DFT results

## monoclinic YGa4 (P2_1/m)
r2SCAN meta-GGA results
first-neighbor distance r(Ga–Ga): 2.39 Å
nearest-neighbour bond length d(Y–Ga): 3.08 Å

## MgPdTeO6 (P-31c)
r2SCAN meta-GGA results
nearest-neighbour bond length d(Te–O): 1.93 Å
nearest-neighbour bond length d(Pd–O): 1.99 Å
nearest-neighbour bond length d(Mg–O): 2.15 Å

## monoclinic AgCu2Br6 (C2/c)
r2SCAN+U+rVV10 results
nearest-neighbour bond length d(Cu–Br): 2.36 Å
nearest-neighbour bond length d(Ag–Br): 2.52 Å

## Ca4Cu3Al (Pmm2)
r2SCAN meta-GGA results
first-neighbor distance r(Cu–Cu): 2.44 Å
nearest-neighbour bond length d(Cu–Al): 2.47 Å
nearest-neighbour bond length d(Ca–Cu): 2.99 Å
nearest-neighbour bond length d(Ca–Al): 3.13 Å

## SrCo6Ga12 (R-3m)
r2SCAN meta-GGA results
nearest-neighbour bond length d(Co–Ga): 2.37 Å
nearest-neighbour bond length d(Sr–Ga): 3.26 Å

## Ni4SnSe8 (F-43m)
r2SCAN meta-GGA results
nearest-neighbour bond length d(Ni–Se): 2.39 Å
nearest-neighbour bond length d(Sn–Se): 2.55 Å

## trigonal SrRe2O8 (P-3m1)
r2SCAN+rVV10 results
nearest-neighbour bond length d(Re–O): 1.71 Å
nearest-neighbour bond length d(Sr–O): 2.49 Å

## hexagonal Ni3Cu4Ge2 (P-62m)
r2SCAN meta-GGA results
first-neighbor distance r(Cu–Cu): 2.39 Å
nearest-neighbour bond length d(Cu–Ge): 2.41 Å
nearest-neighbour bond length d(Ni–Ge): 2.51 Å